DFT results

SevenNet-l3i5 (machine-learned potential) run on K2Se3 (Cmc2_1) finished: unit cell volume (20 atoms) = 644.6 Å³
revTPSS run on ScGa2Al2 (I4/mmm) finished: conventional cell volume = 176.3 Å³, number of atoms in the cell = 10
SevenNet-l3i5 (machine-learned potential) run on InGa2As2Sb (I-4m2) finished: unit-cell volume (12 atoms) = 331.1 Å³
LAK run on Sn2Si3Ge5 (I-4m2) finished: unit cell volume = 504.9 Å³, number of formula units Z = 2, volume per atom = 25.25 Å³
PET-OMAD-S+D3(BJ) (machine-learned potential) run on BiSbSTe2 (Cm) finished: unit-cell volume (Z = 4) = 558.6 Å³
r2SCAN run on Cs2HgSe2 (C2/m) finished: volume of the conventional unit cell (10 atoms) = 442.6 Å³
r²SCAN+rVV10 run on Cu4SnTe4 (P2/m) finished: cell volume V = 1768 Å³, number of atoms in the cell = 72, volume per atom = 24.56 Å³
LDA run on GaGe2SbTe5 (P3m1) finished: cell volume V (Z = 1) = 243.2 Å³